{"formula": "Mo1 Nb1 Ru1 V1", "sg": "P4mm, No. 99", "xc": "r2SCAN", "width of the hyperbolic region [eV]": 0.00, "mean ε2 over 800–2500 nm (interband only, no Drude term)": 64}
{"formula": "F3 Ga2 O9 P3", "sg": "P6₃/m, No. 176", "xc": "r2SCAN", "average frequency weighted by the Ga partial VDOS [cm⁻¹]": 231, "average frequency weighted by the P partial VDOS [cm⁻¹]": 667, "average frequency weighted by the O partial VDOS [cm⁻¹]": 532, "average frequency weighted by the F partial VDOS [cm⁻¹]": 387}
{"formula": "cinnabar-type HgO", "xc": "r2SCAN+rVV10", "effective mass of electrons [m_e]": 1.20}
{"formula": "orthorhombic BaSi₂", "case": "H interstitial", "xc": "r2SCAN with HSE06 band edges", "remark": "further charges may be stable", "(+1/−1) CTL above the VBM [eV]": 0.81, "(+1/−1) CTL below the CBM [eV]": 0.47}
{"formula": "CuAlTeSe", "sg": "Cc", "case": "(010) surface, ending in Cu over AlTeSe", "xc": "r2SCAN", "depth of empty surface states below the conduction band minimum [eV]": 0.36, "directionally averaged tensile surface stress [N/m]": 0.4}
{"formula": "Ni8 Pd1 S8", "sg": "Fm3̄m, No. 225", "xc": "r2SCAN", "3d orbital population per Ni atom (occupied states)": 8.7, "mean energy of the filled nickel 3d states measured from the Fermi level [eV]": -2.51, "4d orbital population per Pd atom (occupied states)": 9.0, "mean energy of the filled palladium 4d states measured from the Fermi level [eV]": -3.14, "3p orbital population per S atom (occupied states)": 4.6, "mean energy of the filled sulfur 3p states measured from the Fermi level [eV]": -5.29}
{"formula": "Cs1 Fe2 I8 Mg1", "sg": "P1, No. 1", "xc": "r2SCAN+U+rVV10", "atomic volume [Å3/atom]": 38.9}
{"formula": "Co1 Sn2", "sg": "I4/mcm, No. 140", "case": "+1.6% biaxial strain in the (100) plane", "xc": "r2SCAN", "unit cell dimension c [Å]": 5.519, "density [g/cm3]": 8.879, "⟨dNN⟩ [Å]": 2.716, "shortest Co nearest-neighbour distance [Å]": 2.716, "longest center-to-vertex distance in the Co coordination polyhedron [Å]": 2.759, "out-of-plane strain ε⊥ for the (100) orientation [%]": -0.836, "experimental value": "unstrained Co1 Sn2 (C16 (CuAl2 type), I4/mcm): a = 6.361, c = 5.452 Å (X-ray diffraction)"}